DFT results

When ZnNi3B2 (space group C2/m) is calculated with r2SCAN, the interband ε2 at 0.5 eV is 69, the interband ε2 at 0.75 eV is 47, the interband ε2 at 1 eV is 27, the interband ε2 at 1.25 eV is 20, the interband ε2 at 1.5 eV is 19 and the interband ε2 at 2 eV is 20. When Si0.77Mg0.23O1.04N0.49 glass is calculated with r²SCAN+rVV10 (remark: a learned potential made the glass), the phonon heat capacity Cv(100 K) in the harmonic approximation is 0.230 J g⁻¹ K⁻¹, the phonon heat capacity Cv(150 K) in the harmonic approximation is 0.393 J g⁻¹ K⁻¹, the phonon heat capacity Cv(200 K) in the harmonic approximation is 0.533 J g⁻¹ K⁻¹, the phonon heat capacity Cv(250 K) in the harmonic approximation is 0.650 J g⁻¹ K⁻¹, the phonon heat capacity Cv(300 K) in the harmonic approximation is 0.748 J g⁻¹ K⁻¹ and the phonon heat capacity Cv(400 K) in the harmonic approximation is 0.893 J g⁻¹ K⁻¹.